Simulation summary

[r2SCAN+rVV10] SnU3Rb2S8 [No. 160]: volume per atom = 32 A^3/atom
[r2SCAN] NaBN2H6 [P21/c]: principal EFG component V_zz at the Na site = -2.36 ×10²¹ V/m², asymmetry parameter of the electric field gradient at Na = 0.45, Na quadrupolar coupling magnitude = 5.93 MHz, highest Na NQR frequency = 3.06 MHz, principal EFG component V_zz at the B site = 0.31 ×10²¹ V/m², asymmetry parameter of the electric field gradient at B = 0.33
[HSE06 + spin-orbit coupling] hexagonal WSi2 [No. 180], p-type carriers: 900 K Seebeck coefficient when doped to 1e+18 carriers per cubic centimeter = 12 μV/K, 900 K Seebeck coefficient when doped to 1e+19 carriers per cubic centimeter = 127 μV/K, 900 K Seebeck coefficient when doped to 1e+20 carriers per cubic centimeter = 253 μV/K, 900 K Seebeck coefficient when doped to 1e+21 carriers per cubic centimeter = 117 μV/K
[r2SCAN+rVV10] C4H8ClN3O [P21/c]: E(VB) − E(VB−1) = 0.00 eV
[HSE06+BSE] CdGaCsCl6 [No. 149]: E_b (lowest direct exciton) = 1.521 eV, first bright exciton energy E_X = 3.982 eV, BSE refractive index at 589 nm = 1.834
[r2SCAN+rVV10] NiGaTe [R-3m]: bulk elastic modulus = 54 GPa
[HSE06] zincblende CuBr: computed VBM–CBM gap = 2.2 eV; vs experiment: band gap 2.94 eV (cubic, 293 K)
[r2SCAN+U shifted to the HSE06 gap] MoCrAlO6 [No. 102]: zero-frequency electronic refractive index = 2.47, electronic contribution to the dielectric constant = 6.09, optical constant n at 589 nm = 2.71, static electronic birefringence = 0.096, birefringence Δn at 589 nm = 0.029, direct absorption onset at α = 1 μm⁻¹ = 2.32 eV
[r2SCAN] Sn7Ca [No. 225]: density of states at the Fermi energy including spin-orbit interaction = 0.38 per eV per atom
[r2SCAN] In6PdY [No. 123]: Im ε_inter at ħω = 0.5 eV = 69, Im ε_inter at ħω = 0.75 eV = 65, Im ε_inter at ħω = 1 eV = 46, Im ε_inter at ħω = 1.25 eV = 34, Im ε_inter at ħω = 1.5 eV = 34, Im ε_inter at ħω = 2 eV = 34
[PBEsol] VZn5Ag2 [I4/mmm] (remark: without LO-TO splitting): top zone-centre optical mode = 245 cm⁻¹
[r2SCAN+rVV10] YRbSe2 [No. 194]: principal EFG component V_zz at the Se site = -0.33 ×10²¹ V/m², asymmetry parameter of the electric field gradient at Se = 0.00
[r2SCAN] Fe4CrTa5 [No. 123]: saturation magnetization = 0.25 T, spin polarisation at the Fermi level = 62 %
[r2SCAN] RuCa2K3O6 [No. 12], at 300 K: wavenumber below which modes carry 50% of the heat in a polycrystal with 100 nm grains = 89 cm⁻¹, wavenumber below which modes carry 90% of the heat in a polycrystal with 100 nm grains = 242 cm⁻¹
[r2SCAN] orthorhombic Y3Ge5, at 300 K: median mean free path of heat carriers = 12 nm, v_median of heat-carrying phonons = 2.4 km/s, thermal-conductivity-weighted median phonon lifetime = 4.7 ps
[r2SCAN+U] PuLaBa2O6 [No. 14]: avg. Bader vol. (Ba) = 24.4 Å^3, avg. Bader vol. (La) = 18.2 Å^3, avg. Bader vol. (Pu) = 14.6 Å^3, avg. Bader vol. (O) = 15.4 Å^3